LiMg4Cd2Ga (I4/mcm) was studied in r²SCAN, where its cell volume equals 649.6 Å³ and its number of formula units Z equals 4.
RbInBr3 (Imm2) was studied in PET-OMat-S+D3(BJ) (machine-learned potential), where its volume of the conventional unit cell equals 799.7 Å³, its number of atoms in the cell equals 20 and its volume per atom equals 39.99 Å³.
Within PET-OMat-S (machine-learned potential), Si3C (Pmn21) is found to have a conventional cell volume of 119.0 Å³, a number of formula units Z of 2 and a volume per atom of 14.88 Å³.
Within HSE06+D3, Sn2Sb2Te4S (P-3m1) is found to have a volume of the conventional unit cell (9 atoms) of 259.7 Å³.
Within r2SCAN+SOC, Cu2GaBS4 (I-4) is found to have a unit cell volume of 260.0 Å³ and a number of atoms in the cell of 16.
cubic ZnSe was studied in PET-OMAD-S+D3(BJ) (machine-learned potential), where its volume of the unit cell equals 173.3 Å³ and its number of formula units Z equals 4.
α-BeO was studied in r²SCAN, where its unit cell volume (Z = 2) equals 27.40 Å³ and its volume per atom equals 6.850 Å³.
Within r²SCAN, PrPt4In (F-43m) is found to have a volume of the unit cell of 451.9 Å³, a number of atoms in the cell of 24 and a volume per atom of 18.83 Å³.
Ag2ZnSiS2TeSe (P1) was studied in PBEsol, where its cell volume equals 182.4 Å³ and its number of formula units Z equals 1.
ordered Mg0.25Cd0.75At2 (I-42m) was studied in rVV10, where its volume of the unit cell equals 1053 Å³, its number of atoms in the cell equals 24 and its volume per atom equals 43.89 Å³.
Within SevenNet-l3i5+D3(BJ) (machine-learned potential), Li2TiCl6 (R-3) is found to have a volume of the conventional unit cell (hexagonal axes, 27 atoms) of 557.1 Å³.
Fe2CoNi8 (C2/m) was studied in EAM (force field), where its unit cell volume equals 243.1 Å³ and its number of formula units Z equals 2.
YSn3N4 (P63/mmc) was studied in r2SCAN+SOC, where its cell volume equals 232.8 Å³ and its number of formula units Z equals 2.
WTi2VS8 (Cmm2) was studied in LDA, where its unit cell volume equals 425.2 Å³ and its number of atoms in the cell equals 24.
Within HSE06, NiIr2 (P-3m1) is found to have a unit-cell volume of 40.22 Å³ and a number of formula units Z of 1.
Within r²SCAN, Na3LiPu2O6 (C2/m) is found to have a unit-cell volume of 323.0 Å³, a number of formula units Z of 2 and a volume per atom of 13.46 Å³.
Within r²SCAN, Ag3TeSe4 (Pmn21) is found to have a conventional cell volume (16 atoms) of 447.6 Å³ and a volume per atom of 27.97 Å³.
Within r²SCAN, Ca2Sn3O8 (C2/m) is found to have a unit cell volume (26 atoms) of 360.4 Å³ and a volume per atom of 13.86 Å³.
Cd2SbCl (I-42d) was studied in r2SCAN+rVV10, where its unit cell volume equals 511.5 Å³ and its number of formula units Z equals 4.
Within LDA, AlInV2O8 (C2/m) is found to have a cell volume V (24 atoms) of 280.1 Å³.
Within r2SCAN+rVV10, Ta7HgTeSe (P4/nmm) is found to have a volume of the conventional unit cell (Z = 2) of 408.8 Å³ and a volume per atom of 20.44 Å³.
Within BEEF-vdW, IrNi3Cu4 (Cmm2) is found to have a cell volume V (Z = 2) of 194.7 Å³.
PbZnSe2 (Pmc21) was studied in HSE06, where its unit cell volume (8 atoms) equals 243.3 Å³.
NaZnHBr2 (Pmmm) was studied in PBE, where its unit-cell volume (Z = 1) equals 103.8 Å³.
Within r²SCAN, Ba2PrSbO6 (R-3) is found to have a unit cell volume (hexagonal axes, 30 atoms) of 480.6 Å³ and a volume per atom of 16.02 Å³.
zinc-blende GaN (F-43m) was studied in r²SCAN, where its unit-cell volume (8 atoms) equals 91.36 Å³.
Within MACE-MPA-0 (machine-learned potential), Pb4Zn2Se5Te (P-3m1) is found to have a cell volume V of 324.5 Å³ and a number of atoms in the cell of 12.
Within PBE, Bi2Te (P-3m1) is found to have a unit cell volume (12 atoms) of 425.8 Å³ and a volume per atom of 35.49 Å³.
B-type Nd2O3 (C2/m) was studied in r²SCAN, where its unit cell volume equals 473.7 Å³, its number of formula units Z equals 6 and its volume per atom equals 15.79 Å³.
Cd2Ga2O5 (R3m) was studied in LDA, where its cell volume V (hexagonal axes, Z = 3) equals 329.7 Å³.
Nb2Ti4Mo3 (P-3m1) was studied in r²SCAN, where its cell volume (9 atoms) equals 148.6 Å³.
CuMnO2 (C2/m) was studied in B3LYP, where its unit cell volume (8 atoms) equals 96.64 Å³.